formula & space group & functional & result \\
\hline
Pd$_2$PtCu & P4/mmm, #123 & DFT-r2SCAN & unit-cell volume (4 atoms) 56.88 Å³ \\
BiTe & Fm-3m & DFT-r2SCAN & unit-cell volume (Z = 4) 270.6 Å³ \\
YAG (Y$_3$Al$_5$O$_{12}$) & Ia$\bar{3}$d, #230 & DFT-r2SCAN & unit-cell volume 1731 Å³; number of atoms in the cell 160 \\
HfAg$_2$ & P6/mmm, #191 & DFT (LDA) & unit-cell volume (3 atoms) 51.65 Å³ \\
SnMo$_6$S$_8$ Chevrel phase & - & DFT-r2SCAN & unit-cell volume (hexagonal axes) 850.1 Å³; number of atoms in the cell 45; volume per atom 18.89 Å³ \\
Pb$_5$S$_2$Se$_2$Te & R3m, #160 & DFT-HSE06 & unit-cell volume (hexagonal axes) 875.2 Å³; number of formula units Z 3 \\
W$_2$Ru$_3$Cu$_3$ & Amm2, #38 & PET-OMAD-S (machine-learned potential) & unit-cell volume (16 atoms) 210.8 Å³ \\
In$_2$Ga$_2$AlP$_5$ & R3m, #160 & DFT-PBE & unit-cell volume (hexagonal axes) 690.7 Å³; number of formula units Z 3 \\
CsHgBrI$_2$ & P2$_1$/m, #11 & DFT-PBEsol & unit-cell volume 445.2 Å³; number of formula units Z 2; volume per atom 44.52 Å³ \\
TaN & P$\bar{6}$2m, #189 & DFT-PBEsol & unit-cell volume (Z = 3) 67.26 Å³; volume per atom 11.21 Å³ \\
La$_4$Pt & P2/m, #10 & GAM & unit-cell volume 191.2 Å³; number of formula units Z 1 \\
PbGe5Te6 & P3m1 & r2SCAN+rVV10 & unit-cell volume 345.0 Å³; number of atoms in the cell 12 \\